Computed values

[r²SCAN+rVV10] MnCr2Se6 (C2/m) (remark: without LO-TO splitting): highest zone-center phonon = 281 cm⁻¹
[r²SCAN+rVV10] ordered Ba0.5Sr0.5As (P-62m) (remark: without LO-TO splitting): highest zone-center phonon = 234 cm⁻¹
[HSE] alpha-titanium, ε_biax = +2.4% in the (10-10) plane (remark: without LO-TO splitting): highest zone-center phonon = 178 cm⁻¹
[r²SCAN] W2Nb (Cmcm), ε_biax = -1.2% in the (100) plane (remark: without LO-TO splitting): highest zone-center phonon = 269 cm⁻¹
[r²SCAN] La2AgCuO2Te2 (P-4m2) (remark: without LO-TO splitting): highest zone-center phonon = 407 cm⁻¹
[HSE] CdHgS2 (P-4m2), at 8 GPa (remark: without LO-TO splitting): highest zone-center phonon = 326 cm⁻¹
[r²SCAN] KRbAl2Se4 (Pm) (remark: without LO-TO splitting): highest zone-center phonon = 452 cm⁻¹
[GGA-PBEsol] YFeGe (I4/mmm) (remark: without LO-TO splitting): highest zone-center phonon = 290 cm⁻¹
[HISS] Ta2SiC (Immm) (remark: without LO-TO splitting): highest zone-center phonon = 790 cm⁻¹
[HSE] Ti3Pt (Pm-3n), +2% biaxial strain in the (111) plane (remark: without LO-TO splitting): highest zone-center phonon = 307 cm⁻¹
[GGA-PBEsol] NaBeSb (P4/nmm) (remark: without LO-TO splitting): highest zone-center phonon = 468 cm⁻¹
[HSE06+D3] SiH8 (I-4m2), at 0.5 GPa (remark: without LO-TO splitting): highest zone-center phonon = 4339 cm⁻¹